DFT results

ordered ZnTe₀.₅S₀.₅ (Cm, #8) by DFT (r2SCAN) -> magnetic moment 0.00 μB per atom
FeAg₃F₇ (Cmmm, #65), +5.4% shear deformation between [100] and [001] by WC -> magnetic moment 0.36 μB per atom
TaAu₁₂ (Im3̄, #204) by DFT (r2SCAN) -> magnetic moment 0.00 μB per atom
NaSrP (P6̄2m, #189) by DFT (r2SCAN) -> magnetic moment 0.00 μB per atom